Computed values

When the (20-1) surface of monoclinic Cs2GeSe3 (space group #12) (outermost layer Cs, subsurface Se) is calculated with r2SCAN+rVV10, the outer atoms move out from slab middle (Cs) is -0.56 Å.

We ran r2SCAN on the (120) surface of orthorhombic FNbO7Ta2 (space group #65) (outermost layer O, subsurface TaO) and found that its outer atoms move out from slab middle (O) is 0.20 Å.

We ran r2SCAN on the (01-12) surface of NASICON-type Mo2O12P3Sr (outermost layer a half layer of Sr, subsurface O) and found that its outer atoms move out from slab middle (Sr) is -0.80 Å.

When the (001) surface of monoclinic Ba2O21Ta6Te2 (space group #12) (outermost layer a half layer of O, subsurface Ba) is calculated with r2SCAN, the outer atoms move out from slab middle (O) is -0.15 Å.

We ran r2SCAN on the (101) surface of orthorhombic TlTaS3 (thallium tantalum sulfide) (space group #62) (outermost layer Tl (out of TlS2), subsurface S, Tl, 2 S (out of TlS2) and Ta) and found that its outer atoms move out from slab middle (Tl) is -0.49 Å.

When the (110) surface of Si (space group Ia-3) (ending in Si over 2 Si) is calculated with r2SCAN, the outer atoms move out from slab middle (Si) is 0.15 Å.

When the (100) surface of beta-PdZn (space group #123) (outermost layer a half layer of Pd, subsurface Zn) is calculated with r2SCAN, the outer atoms move out from slab middle (Pd) is -0.20 Å.

We ran r2SCAN on the (100) surface of cubic LaIrSi (lanthanum iridium silicide) (space group #198) (outermost layer Ir, subsurface La) and found that its outer atoms move out from slab middle (Ir) is -0.11 Å.

We ran r2SCAN on the (100) surface of monoclinic Ba4Ir3O10 (barium iridium oxide) (space group #14) (outermost layer O, subsurface Ba and IrO) and found that its outer atoms move out from slab middle (O) is -0.01 Å.

We ran r2SCAN+U on the (10-10) surface of trigonal CrO6PrTe (space group #163) (outermost layer Cr (out of CrTe), subsurface a half layer of O, a half layer of O, Te (out of CrTe) and Pr2O4) and found that its outer atoms move out from slab middle (Cr) is -0.26 Å.